Q: What does r2SCAN give for Sr2HfNbO6 (P4/mmm, no. 123)?
A: The formation energy is -3.33 eV/atom.

Q: What does r2SCAN+rVV10 give for C30H16N4 (P-1)?
A: The formation energy is 0.13 eV/atom.